Calculated properties

r2SCAN+D3(BJ) run on yttrium oxychloride (YOCl) (Pmmn, no. 59) finished: unit-cell volume (Z = 2) = 129.5 Å³, volume per atom = 21.58 Å³
GGA-PBE run on Sr2TiNbO6 (strontium titanium niobium oxide) (P4/mmm, no. 123) finished: unit-cell volume = 128.6 Å³, number of atoms in the cell = 10
r2SCAN+rVV10 run on C5H6N2O5 (P-1, no. 2) finished: unit-cell volume = 316.1 Å³, number of formula units Z = 2
r2SCAN+rVV10 run on MgHgCd2S4 (magnesium mercury cadmium sulfide) (Pmn2_1, no. 31) finished: unit-cell volume = 392.0 Å³, number of formula units Z = 2
r2SCAN+D3(BJ) run on SrCaP4O8 (Cm, no. 8) finished: unit-cell volume = 433.9 Å³, number of atoms in the cell = 28
r²SCAN run on niobium digermanide (NbGe2) (P6_222, no. 180) finished: unit-cell volume = 145.5 Å³, number of formula units Z = 3
HSE06 run on intermetallic WRu2In (P4/mmm, no. 123) finished: unit-cell volume (Z = 1) = 62.41 Å³
r2SCAN+rVV10 run on Ag2TeBr6 (R-3) finished: unit-cell volume (hexagonal axes, 27 atoms) = 783.0 Å³
HSE06 run on Zn2SiSe4 (I-42d, no. 122) finished: unit-cell volume (28 atoms) = 659.4 Å³
LDA run on uranium antimonide (USb) (Fm-3m, no. 225) finished: unit-cell volume = 220.4 Å³, number of atoms in the cell = 8, volume per atom = 27.55 Å³
r²SCAN run on RbCuThS3 (Cmcm) finished: unit-cell volume (Z = 4) = 634.1 Å³
HSE06 run on Si3C2N6 (R-3c) finished: unit-cell volume (hexagonal axes) = 582.8 Å³, number of atoms in the cell = 66
r²SCAN run on Sr2InIrO6 (strontium indium iridium oxide) (C2/m, no. 12) finished: unit-cell volume (Z = 2) = 262.6 Å³, volume per atom = 13.13 Å³
GGA-PBEsol run on Nb4N3 (Fmmm) finished: unit-cell volume = 326.6 Å³, number of formula units Z = 4, volume per atom = 11.66 Å³
GGA-PBE run on intermetallic CoNi3V8 (Pm-3m, no. 221) finished: unit-cell volume = 173.5 Å³, number of atoms in the cell = 12
LDA run on Mg3NSb (Pm-3m, no. 221) finished: unit-cell volume = 81.44 Å³, number of formula units Z = 1